Formula, Space group, System, Theory, Remark, Result
zincblende Ge₀.₅Si₀.₅, -, Ge-site Y (YGe), r2SCAN with HSE06 band edges, -, photoluminescence linewidth at 300 K for recombination of a conduction-band electron with the defect in charge state 0 0.25 eV
CaAl₂O₄, "P2₁/c, #14", "Al-on-Ca antisite (AlCa), Wyckoff 4e, x = 0.0, y = 0.21, z = 0.13", r2SCAN with HSE06 band edges, -, "PL FWHM (300 K, hole capture, initial charge 0) 0.84 eV"
θ-Al₂O₃, -, "O-site C (CO), lattice site 4i, frac. coords [0.5, 0, 0.76]", r2SCAN with HSE06 band edges, further charges may be stable, "PL FWHM (300 K, hole capture, initial charge -1) 0.76 eV"
Lu₂WO₆, "P2₁2₁2₁, #19", W-site Nb (NbW), r2SCAN with HSE06 band edges, -, photoluminescence linewidth at 300 K for recombination of a conduction-band electron with the defect in charge state 0 0.66 eV